According to DFT (r2SCAN), tetragonal LiBaSr2CuSc2O5Te2 [No. 119] has a total magnetic moment of 0.00 μB/formula unit.

According to r2SCAN+rVV10, trigonal Hf3Te4S [No. 164] has a total magnetic moment of 0.00 μB/formula unit.

According to revPBE, orthorhombic CrAl2N3 [No. 59] (remark: not the ground state) has a total magnetic moment of 2.61 μB/formula unit.

According to rSCAN, TmAl2 [Fd-3m] (remark: other calculations of this phase find no net moment) has a total magnetic moment of 1.54 μB/formula unit.

At the r2SCAN+rVV10 level, Sr3Zn [P4/mmm] shows a total magnetic moment of 0.00 μB/formula unit.

At the hybrid DFT (HSE06) level, tetragonal NbAu2Co [No. 123] (remark: doubtful: the cell isn't fully relaxed; another spin order may be lower) shows a total magnetic moment of 2.30 μB/formula unit.

At the DFT (r2SCAN) level, cubic Ti2WTl [No. 225] shows a total magnetic moment of 0.00 μB/formula unit.

According to DFT (r2SCAN), rhodium(III) oxide(II) has a total magnetic moment of 0.00 μB/formula unit.

At the DFT (r2SCAN) level, tetragonal HfMn2Al5 [No. 139] shows a total magnetic moment of 5.63 μB/formula unit.

At the r2SCAN+U level, Mg2Co3O5 [P-1] shows a total magnetic moment of 6.0 μB/formula unit.

According to SOGGA, monoclinic SrCu2NiF8 [No. 10] (remark: not the ground state) has a total magnetic moment of 4.00 μB/formula unit.

At the DFT-PBE level, tetragonal Mn6Zn2CN [No. 123] (remark: doubtful) shows a total magnetic moment of 9.96 μB/formula unit.

According to DFT (r2SCAN), trigonal La4Zn5P [No. 164] has a total magnetic moment of 0.00 μB/formula unit.

At the PW91 level, güggenite (MgCu2O3) (remark: doubtful) shows a total magnetic moment of 0.01 μB/formula unit.

At the DFT (r2SCAN) level, orthorhombic Ni2Cu [No. 71] shows a total magnetic moment of 1.25 μB/formula unit.

According to DFT (r2SCAN), monoclinic Ni2In2GaSnO8 [No. 8] (remark: the magnetic order is undecided) has a total magnetic moment of 3.58 μB/formula unit.

At the DFT (r2SCAN) level, rhombohedral AlCr2VO6 [No. 146] shows a total magnetic moment of 2.0 μB/formula unit.

At the DFT (r2SCAN) level, tetragonal CoZnGe [No. 129] shows a total magnetic moment of 0.00 μB/formula unit.

According to DFT (r2SCAN), orthorhombic PrSmPt [No. 62] (remark: 4f moments left out) has a total magnetic moment of 0.00 μB/formula unit.

According to hybrid DFT (HSE06), monoclinic Ca9Lu2O12 [No. 12] has a total magnetic moment of 0.00 μB/formula unit.

At the DFT (r2SCAN) level, monoclinic Lu5Cu4Zr10N20 [No. 12] (remark: the magnetic order is undecided) shows a total magnetic moment of 0.59 μB/formula unit.

At the r2SCAN+U+rVV10 level, NaMnSi2O6 [C2/c] shows a total magnetic moment of 4.0 μB/formula unit.

At the DFT (r2SCAN) level, rhombohedral RhPt [No. 166] shows a total magnetic moment of 0.00 μB/formula unit.

At the r2SCAN+U level, orthorhombic CrTiO3 [No. 33] shows a total magnetic moment of 0.00 μB/formula unit.